Computed values

Crystal & Symmetry & Functional & Result \\
\hline
Sc2FeGeSi & C2/m & DFT-r2SCAN & formation energy relative to the convex hull 79 meV/atom; E_coh per atom 4.92 eV per atom; N(EF) 0.35 per eV per atom; bare Sommerfeld coefficient 4.20 mJ/(mol K²); theoretical density 4.79 g/cc \\
In3Ga8Sn & R3m & DFT-r2SCAN & formation energy relative to the convex hull 156 meV/atom; E_coh per atom 2.61 eV per atom; N(EF) 0.45 per eV per atom; bare Sommerfeld coefficient 12.8 mJ/(mol K²); theoretical density 6.65 g/cc; formation energy per atom including spin-orbit coupling 0.158 eV per atom \\
MgZrGa & I4/mmm & DFT-r2SCAN & formation energy relative to the convex hull 54 meV/atom; E_coh per atom 3.84 eV per atom; N(EF) 0.36 per eV per atom; bare Sommerfeld coefficient 2.55 mJ/(mol K²); theoretical density 5.26 g/cc \\
Mg4PdAg2Au & R-3m & DFT-r2SCAN & formation energy relative to the convex hull 0.0 meV/atom; E_coh per atom 2.96 eV per atom; N(EF) 0.26 per eV per atom; bare Sommerfeld coefficient 4.80 mJ/(mol K²); theoretical density 7.41 g/cc; formation energy per atom including spin-orbit coupling -0.452 eV per atom \\